Computed values

| crystal | symmetry | functional | result |
|---|---|---|---|
| BaMn2(PO4)2 | R-3 | r2SCAN+U | u_rms of Ba along c at 298 K 0.100 angstrom; Ba RMS displacement ⊥ c at 298 K 0.098 angstrom; u_rms of Mn along c at 298 K 0.103 angstrom; Mn RMS displacement ⊥ c at 298 K 0.077 angstrom; u_rms of P along c at 298 K 0.081 angstrom; P RMS displacement ⊥ c at 298 K 0.066 angstrom |
| orthorhombic BaZnCl4 | Pnna, #52 | r2SCAN+rVV10 | r.m.s. amplitude of vibration of barium parallel to the a axis at 298 K 0.124 angstrom; rms displacement of Ba along the b axis at 298 K 0.136 angstrom; u_rms of Ba along c at 298 K 0.142 angstrom; r.m.s. amplitude of vibration of zinc parallel to the a axis at 298 K 0.128 angstrom; rms displacement of Zn along the b axis at 298 K 0.169 angstrom; u_rms of Zn along c at 298 K 0.155 angstrom |
| ZrMoO4 | C2/m | r2SCAN+U | r.m.s. amplitude of vibration of zirconium parallel to the a axis at 298 K 0.064 angstrom; rms displacement of Zr along the b axis at 298 K 0.083 angstrom; u_rms of Zr along c at 298 K 0.056 angstrom; r.m.s. amplitude of vibration of molybdenum parallel to the a axis at 298 K 0.058 angstrom; rms displacement of Mo along the b axis at 298 K 0.057 angstrom; u_rms of Mo along c at 298 K 0.052 angstrom |
| tetragonal Zr2FePdBi2 | I-42d, #122 | DFT (r2SCAN) | u_rms of Bi along c at 298 K 0.070 angstrom; Bi RMS displacement ⊥ c at 298 K 0.071 angstrom |
| orthorhombic Ba4Ti3O10 | Fmm2, #42 | DFT (r2SCAN) | r.m.s. amplitude of vibration of barium parallel to the a axis at 298 K 0.078 angstrom; rms displacement of Ba along the b axis at 298 K 0.071 angstrom; u_rms of Ba along c at 298 K 0.077 angstrom; r.m.s. amplitude of vibration of titanium parallel to the a axis at 298 K 0.067 angstrom; rms displacement of Ti along the b axis at 298 K 0.072 angstrom; u_rms of Ti along c at 298 K 0.064 angstrom |
| tetragonal YIr2Si2 | I4/mmm, #139 | DFT (r2SCAN) | u_rms of Y along c at 298 K 0.068 angstrom; Y RMS displacement ⊥ c at 298 K 0.072 angstrom; u_rms of Ir along c at 298 K 0.064 angstrom; Ir RMS displacement ⊥ c at 298 K 0.049 angstrom; u_rms of Si along c at 298 K 0.061 angstrom; Si RMS displacement ⊥ c at 298 K 0.062 angstrom |
| orthorhombic Al3O3N | Pnma, #62 | DFT (r2SCAN) | r.m.s. amplitude of vibration of aluminum parallel to the a axis at 298 K 0.054 angstrom; rms displacement of Al along the b axis at 298 K 0.055 angstrom; u_rms of Al along c at 298 K 0.055 angstrom; r.m.s. amplitude of vibration of oxygen parallel to the a axis at 298 K 0.059 angstrom; rms displacement of O along the b axis at 298 K 0.058 angstrom; u_rms of O along c at 298 K 0.059 angstrom |
| monoclinic potassium bismuth tungstate | C2/c, #15 | DFT (r2SCAN) | r.m.s. amplitude of vibration of tungsten parallel to the a axis at 298 K 0.076 angstrom; rms displacement of W along the b axis at 298 K 0.073 angstrom; u_rms of W along c at 298 K 0.073 angstrom; r.m.s. amplitude of vibration of oxygen parallel to the a axis at 298 K 0.109 angstrom; rms displacement of O along the b axis at 298 K 0.103 angstrom; u_rms of O along c at 298 K 0.103 angstrom |
| monoclinic La3YSc4O12 | Pm, #6 | DFT (r2SCAN) | r.m.s. amplitude of vibration of scandium parallel to the a axis at 298 K 0.062 angstrom; rms displacement of Sc along the b axis at 298 K 0.062 angstrom; u_rms of Sc along c at 298 K 0.062 angstrom; r.m.s. amplitude of vibration of oxygen parallel to the a axis at 298 K 0.082 angstrom; rms displacement of O along the b axis at 298 K 0.087 angstrom; u_rms of O along c at 298 K 0.083 angstrom |
| orthorhombic ZnScCrO4 | Imma, #74 | r2SCAN+U | r.m.s. amplitude of vibration of chromium parallel to the a axis at 298 K 0.057 angstrom; rms displacement of Cr along the b axis at 298 K 0.059 angstrom; u_rms of Cr along c at 298 K 0.056 angstrom; r.m.s. amplitude of vibration of oxygen parallel to the a axis at 298 K 0.067 angstrom; rms displacement of O along the b axis at 298 K 0.069 angstrom; u_rms of O along c at 298 K 0.068 angstrom |
| orthorhombic SrZnZr2N4 | Cmcm, #63 | DFT (r2SCAN) | r.m.s. amplitude of vibration of zirconium parallel to the a axis at 298 K 0.072 angstrom; rms displacement of Zr along the b axis at 298 K 0.076 angstrom; u_rms of Zr along c at 298 K 0.066 angstrom; r.m.s. amplitude of vibration of nitrogen parallel to the a axis at 298 K 0.071 angstrom; rms displacement of N along the b axis at 298 K 0.073 angstrom; u_rms of N along c at 298 K 0.077 angstrom |
| orthorhombic SrVO3Cl | Pnma, #62 | DFT (r2SCAN) | r.m.s. amplitude of vibration of strontium parallel to the a axis at 298 K 0.103 angstrom; rms displacement of Sr along the b axis at 298 K 0.117 angstrom; u_rms of Sr along c at 298 K 0.096 angstrom; r.m.s. amplitude of vibration of vanadium parallel to the a axis at 298 K 0.088 angstrom; rms displacement of V along the b axis at 298 K 0.068 angstrom; u_rms of V along c at 298 K 0.084 angstrom |
| orthorhombic Sr2InAlO5 | Cmc2_1, #36 | DFT (r2SCAN) | r.m.s. amplitude of vibration of strontium parallel to the a axis at 298 K 0.070 angstrom; rms displacement of Sr along the b axis at 298 K 0.088 angstrom; u_rms of Sr along c at 298 K 0.089 angstrom; r.m.s. amplitude of vibration of indium parallel to the a axis at 298 K 0.060 angstrom; rms displacement of In along the b axis at 298 K 0.078 angstrom; u_rms of In along c at 298 K 0.079 angstrom |
| monoclinic YZrO3 | C2, #5 | DFT (r2SCAN) | r.m.s. amplitude of vibration of oxygen parallel to the a axis at 298 K 0.074 angstrom; rms displacement of O along the b axis at 298 K 0.074 angstrom; u_rms of O along c at 298 K 0.075 angstrom |
| ZnIn2SnSb4 | I-42m | r2SCAN+rVV10 | u_rms of Zn along c at 298 K 0.130 angstrom; Zn RMS displacement ⊥ c at 298 K 0.131 angstrom; u_rms of In along c at 298 K 0.123 angstrom; In RMS displacement ⊥ c at 298 K 0.124 angstrom; u_rms of Sn along c at 298 K 0.113 angstrom; Sn RMS displacement ⊥ c at 298 K 0.114 angstrom |
| trigonal SrSbAsO6 | P312, #149 | DFT (r2SCAN) | u_rms of Sr along c at 298 K 0.073 angstrom; Sr RMS displacement ⊥ c at 298 K 0.090 angstrom; u_rms of Sb along c at 298 K 0.076 angstrom; Sb RMS displacement ⊥ c at 298 K 0.058 angstrom; u_rms of As along c at 298 K 0.076 angstrom; As RMS displacement ⊥ c at 298 K 0.060 angstrom |
| spodiosite-type Ca2(PO4)Cl | - | DFT (r2SCAN) | r.m.s. amplitude of vibration of calcium parallel to the a axis at 298 K 0.090 angstrom; rms displacement of Ca along the b axis at 298 K 0.079 angstrom; u_rms of Ca along c at 298 K 0.087 angstrom; r.m.s. amplitude of vibration of phosphorus parallel to the a axis at 298 K 0.067 angstrom; rms displacement of P along the b axis at 298 K 0.067 angstrom; u_rms of P along c at 298 K 0.070 angstrom |
| CuScSeS | C2/m | DFT (r2SCAN) | r.m.s. amplitude of vibration of copper parallel to the a axis at 298 K 0.104 angstrom; rms displacement of Cu along the b axis at 298 K 0.108 angstrom; u_rms of Cu along c at 298 K 0.129 angstrom; r.m.s. amplitude of vibration of scandium parallel to the a axis at 298 K 0.092 angstrom; rms displacement of Sc along the b axis at 298 K 0.084 angstrom; u_rms of Sc along c at 298 K 0.090 angstrom |
| monoclinic Co(HSeO3)2·2H2O | P2_1/c, #14 | r2SCAN+U+rVV10 | r.m.s. amplitude of vibration of selenium parallel to the a axis at 298 K 0.104 angstrom; rms displacement of Se along the b axis at 298 K 0.120 angstrom; u_rms of Se along c at 298 K 0.116 angstrom; r.m.s. amplitude of vibration of oxygen parallel to the a axis at 298 K 0.122 angstrom; rms displacement of O along the b axis at 298 K 0.139 angstrom; u_rms of O along c at 298 K 0.151 angstrom |
| trigonal LaAlTeO6 | P-31c, #163 | DFT (r2SCAN) | u_rms of La along c at 298 K 0.064 angstrom; La RMS displacement ⊥ c at 298 K 0.085 angstrom; u_rms of Al along c at 298 K 0.077 angstrom; Al RMS displacement ⊥ c at 298 K 0.064 angstrom; u_rms of Te along c at 298 K 0.064 angstrom; Te RMS displacement ⊥ c at 298 K 0.056 angstrom |
| NaLiAl2Te4 | I-4 | r2SCAN+rVV10 | u_rms of Te along c at 298 K 0.170 angstrom; Te RMS displacement ⊥ c at 298 K 0.146 angstrom |
| monoclinic Co2Te3O8 | C2/c, #15 | r2SCAN+U | r.m.s. amplitude of vibration of cobalt parallel to the a axis at 298 K 0.094 angstrom; rms displacement of Co along the b axis at 298 K 0.086 angstrom; u_rms of Co along c at 298 K 0.085 angstrom; r.m.s. amplitude of vibration of tellurium parallel to the a axis at 298 K 0.088 angstrom; rms displacement of Te along the b axis at 298 K 0.088 angstrom; u_rms of Te along c at 298 K 0.086 angstrom |
| rhombohedral BaTi4(PO4)6 | R-3, #148 | DFT (r2SCAN) | u_rms of Ba along c at 298 K 0.062 angstrom; Ba RMS displacement ⊥ c at 298 K 0.161 angstrom; u_rms of Ti along c at 298 K 0.062 angstrom; Ti RMS displacement ⊥ c at 298 K 0.069 angstrom; u_rms of P along c at 298 K 0.067 angstrom; P RMS displacement ⊥ c at 298 K 0.068 angstrom |
| orthorhombic LiNdP4N8 | Pnma, #62 | DFT (r2SCAN) | r.m.s. amplitude of vibration of lithium parallel to the a axis at 298 K 0.098 angstrom; rms displacement of Li along the b axis at 298 K 0.093 angstrom; u_rms of Li along c at 298 K 0.092 angstrom; r.m.s. amplitude of vibration of neodymium parallel to the a axis at 298 K 0.069 angstrom; rms displacement of Nd along the b axis at 298 K 0.069 angstrom; u_rms of Nd along c at 298 K 0.065 angstrom |